DFT results

CdSiP2 in I-42d, +1% uniaxial strain along [100]; PBEsol (remark: without LO-TO splitting); top zone-centre optical mode: 474 cm-1
InGeTe₂ in #166, uniaxially strained by +1% along [11̄00], zero transverse strain; PET-OMat-S (machine-learned potential) (remark: without LO-TO splitting); top zone-centre optical mode: 150 cm-1
zircon-type NbBO₄; r2SCAN (remark: without LO-TO splitting); top zone-centre optical mode: 986 cm-1
Au₂HgSiS₃Te in #8; r2SCAN (remark: without LO-TO splitting); top zone-centre optical mode: 508 cm-1